When Au4BaLa in Cmmm is calculated with HSE06 hybrid DFT, the unit cell volume (Z = 2) is 321.8 Å³ and the volume per atom is 26.82 Å³. When C2MoW in P-6m2 is calculated with SevenNet-0 (machine-learned potential), the unit cell volume is 42.03 Å³ and the number of formula units Z is 1. We ran HSE06 hybrid DFT on Li3PSSe3 in Cm and found that its unit cell volume is 353.4 Å³ and its number of formula units Z is 2. We ran PET-MAD-S 1.6 (machine-learned potential) on antiperovskite AlLa3N and found that its unit cell volume (Z = 1) is 130.4 Å³ and its volume per atom is 26.07 Å³. We ran PET-OMAD-S (machine-learned potential) on As2Ca2KRb in P4mm and found that its unit cell volume is 200.1 Å³ and its number of formula units Z is 1. We ran PET-OMAD-S+D3(BJ) (machine-learned potential) on wurtzite LiBr in P63mc and found that its unit cell volume (4 atoms) is 92.70 Å³. When Al2BiO6Ti in R32 is calculated with MACE-MPA-0 (machine-learned potential), the unit cell volume (hexagonal axes) is 311.1 Å³ and the number of formula units Z is 3. We ran DFT (PBE) on titanium(IV) oxide (TiO2) in P3121 and found that its unit cell volume (Z = 3) is 181.0 Å³ and its volume per atom is 20.11 Å³. When K2ZrF6 in C2/c is calculated with r2SCAN meta-GGA, the unit cell volume (Z = 4) is 517.1 Å³. We ran optB86b-vdW on lutetium oxide iodide (LuOI) in P4/nmm and found that its unit cell volume is 136.1 Å³ and its number of formula units Z is 2. We ran DFT-LDA on AlMnV in I4mm and found that its unit cell volume is 72.11 Å³ and its number of formula units Z is 2. We ran r2SCAN meta-GGA on C5HfSi2W2 in P3m1 and found that its unit cell volume is 124.5 Å³, its number of formula units Z is 1 and its volume per atom is 12.45 Å³. We ran DFT (PBEsol) on CaCo2O6Sn in R32 and found that its unit cell volume (hexagonal axes, 30 atoms) is 293.9 Å³ and its volume per atom is 9.796 Å³. When GaGe3Ru4 in Im-3m is calculated with r2SCAN meta-GGA, the unit cell volume (Z = 2) is 216.6 Å³. When SnGe in F-43m is calculated with GFN1-xTB (tight binding), the unit cell volume is 226.2 Å³, the number of atoms in the cell is 8 and the volume per atom is 28.28 Å³. When IrMoP in Pnma is calculated with r2SCAN meta-GGA, the unit cell volume (Z = 4) is 166.2 Å³. When N4U3Zr in Pm-3m is calculated with r2SCAN meta-GGA, the unit cell volume is 111.5 Å³, the number of atoms in the cell is 8 and the volume per atom is 13.94 Å³. When Ga2MgP2 in P63/mmc is calculated with r2SCAN meta-GGA, the unit cell volume (Z = 2) is 192.2 Å³. We ran DFT (PBEsol) on Ag2Ge2Sm in I4/mmm and found that its unit cell volume is 198.3 Å³ and its number of atoms in the cell is 10. We ran r2SCAN meta-GGA on AsHfScTe in R3m and found that its unit cell volume (hexagonal axes) is 264.7 Å³ and its number of formula units Z is 3. When Co3FeO8Zn2 in R-3m is calculated with r2SCAN+U, the unit cell volume (hexagonal axes) is 409.1 Å³ and the number of atoms in the cell is 42. When BaCaO6Zr2 in P4/mmm is calculated with DFT (PBEsol), the unit cell volume is 142.0 Å³ and the number of atoms in the cell is 10. When BiIO2Zn in P4mm is calculated with r2SCAN+rVV10, the unit cell volume (Z = 1) is 101.6 Å³. We ran HSE12 on HfTi2Cr2N5 in R3m and found that its unit cell volume (hexagonal axes) is 289.0 Å³ and its number of formula units Z is 3. We ran DFT (PBEsol) on ordered Sc0.5Al0.5N in I-42d and found that its unit cell volume is 195.8 Å³ and its number of atoms in the cell is 16. We ran r2SCAN meta-GGA on TmB2C2 in P4/mbm and found that its unit cell volume is 97.80 Å³ and its number of formula units Z is 2. When Sr2CdSb2 in Cmc21 is calculated with MACE-MPA-0 (machine-learned potential), the unit cell volume (Z = 4) is 676.8 Å³. When K2O11P2Ru2 in R32 is calculated with HSE06 hybrid DFT, the unit cell volume (hexagonal axes, 51 atoms) is 714.5 Å³ and the volume per atom is 14.01 Å³. When HfN8Si5 in I-4 is calculated with GFN1-xTB (tight binding), the unit cell volume is 309.0 Å³, the number of formula units Z is 2 and the volume per atom is 11.03 Å³. We ran r2SCAN meta-GGA on D03 Fe3Ge and found that its unit cell volume (Z = 4) is 190.4 Å³. We ran r2SCAN meta-GGA on Au4La3Si2 in C2/m and found that its unit cell volume is 426.8 Å³ and its number of atoms in the cell is 18. We ran DFT (PBE) on hexagonal copper(I) ferrite and found that its unit cell volume (8 atoms) is 92.88 Å³.